Simulation summary

When amorphous Ga28Ge22Sb5Se45 is calculated with r²SCAN with HSE06's shift (remark: a learned potential made the glass), the n at 1550 nm is 3.601. We ran r²SCAN+rVV10 on RbUO3I in P21/m and found that its EFG Vzz (Rb) is 4.10 ×10²¹ V/m², its EFG asymmetry (Rb) is 0.01, its magnitude of the Rb quadrupole coupling constant is 13.2 MHz, its position of the highest-frequency peak in the rubidium NQR spectrum is 6.61 MHz, its EFG Vzz (U) is 59.0 ×10²¹ V/m² and its EFG asymmetry (U) is 0.77. We ran DFT-r2SCAN on the (111) surface of Sr2Pt2Ge in Fdd2 (ending in half a plane of SrPt over Sr) and found that its E_vac − EF is 2.56 eV. We ran DFT-r2SCAN on RhMn in R-3m (remark: not the ground state; doubtful) and found that its lowest zone-centre optic mode frequency (negative when imaginary) is 97.14 cm⁻¹.